{"formula": "TiIr3B4", "sg": "P6_3/m", "xc": "r2SCAN", "interband imaginary permittivity ε″ at 0.5 eV": 29, "interband imaginary permittivity ε″ at 0.75 eV": 29, "interband imaginary permittivity ε″ at 1 eV": 31, "interband imaginary permittivity ε″ at 1.25 eV": 22, "interband imaginary permittivity ε″ at 1.5 eV": 24, "interband imaginary permittivity ε″ at 2 eV": 24}
{"formula": "La3NiPt2Sn3", "sg": "P-62m", "xc": "r2SCAN", "average interband ε₂ between 800 and 2500 nm": 35}
{"formula": "AgMgNiF6", "sg": "C2/c", "case": "at 300 K", "xc": "r²SCAN+U", "frequency ω at which the normalized cumulative κ_L of 100 nm grains reaches 50% [cm^-1]": 70, "frequency ω at which the normalized cumulative κ_L of 100 nm grains reaches 90% [cm^-1]": 196}
{"formula": "Pb3O2(SeO3)", "sg": "Cmc2_1", "xc": "r²SCAN+rVV10", "E_exf [meV/Å²]": 39.7, "exfoliation energy [meV/atom]": 133, "exfoliation energy without layer relaxation [meV/Å²]": 65.6}
{"formula": "amorphous Si3N4", "case": "Mg on Si's site, mean over sites, Fermi level at the valence band's top, against hcp Mg and Si", "xc": "r2SCAN", "remark": "the same calculation in HSE06 failed its lab check in oxides; a learned potential made the glass", "defect formation energy E_f in the -1 charge state [eV]": 2.71, "defect formation energy E_f in the -2 charge state [eV]": 3.30}
{"formula": "Re3N", "sg": "P-6m2", "xc": "r2SCAN", "superconducting gap Δ [meV]": 0.25, "relative width of the superconducting gap distribution [%]": 51, "London penetration depth λ_L [nm]": 39, "ξ [nm]": 370, "Sommerfeld constant γ including the electron-phonon factor (1 + λ) [mJ/(K² mol of formula units)]": 5.8, "N(E_F) for both spins [per eV per atom]": 0.41}
{"formula": "C7H8O5", "sg": "C2/c", "xc": "r²SCAN+rVV10", "electron mass parallel to the a-axis [m₀]": 2.6, "electron effective mass perpendicular to the ab plane [m₀]": 9.2}
{"formula": "V2IrAl", "sg": "F-43m", "xc": "r2SCAN", "DOS(E_F) [per eV per atom]": 0.54}
{"formula": "MgZn2-type ScRe2", "xc": "linear response in r²SCAN", "electron-phonon coupling constant": 0.62}
{"formula": "Rb2Sr(SeO4)2", "sg": "R-3m", "case": "p-type transport", "xc": "r²SCAN + SOC", "remark": "The holes are so heavy that they may hop rather than move in bands, which the calculation assumes", "maximum power factor per unit relaxation time (PF/τ) at 300 K [×10¹⁰ W/(m K² s)]": 12, "maximum power factor per unit relaxation time (PF/τ) at 600 K [×10¹⁰ W/(m K² s)]": 15, "maximum power factor per unit relaxation time (PF/τ) at 900 K [×10¹⁰ W/(m K² s)]": 15}
{"formula": "PaNpO6", "sg": "I4/mmm", "xc": "r2SCAN", "energy above hull (E_hull) [meV/atom]": 91, "cohesive energy [eV/atom]": 6.55, "mass density [g cm⁻³]": 6.32, "spin-orbit-corrected formation energy per atom [eV/atom]": -3.132}
{"formula": "Lu5Ru2O12", "sg": "C2/m", "xc": "r2SCAN", "electron m* at 2° relative to the a axis [m₀]": 5.3, "electron mass parallel to the b-axis [m₀]": 19, "electron effective mass m_e* at 2° from the (001) normal [m₀]": 28}